Simulation summary

crystal, space group, system, method, result
monoclinic RbTlCuAuI4, #5, "under uniaxial strain of +1% in the [100] direction, other dimensions fixed", rev-vdW-DF2, "energy relative to the unstrained cell 0.324 meV/atom; uniaxial stress, positive in tension 0.273 GPa"
orthorhombic Cs2AuAs, #63, +1.5% equibiaxial strain in (001), PET-MAD-S 1.6 (machine-learned potential), "energy relative to the unstrained cell 1.666 meV/atom; mean in-plane stress, positive in tension 0.461 GPa"
M-YTaO4, C2/c, +2% uniaxial strain along [100], PET-OMAD-S (machine-learned potential), "energy relative to the unstrained cell 2.776 meV/atom; uniaxial stress, positive in tension 3.520 GPa"
tetragonal MoCuAl2, #123, -2.4% equibiaxial strain in (100), PET-MAD-S 1.6 (machine-learned potential), "energy relative to the unstrained cell 12.66 meV/atom; mean in-plane stress, positive in tension -6.675 GPa"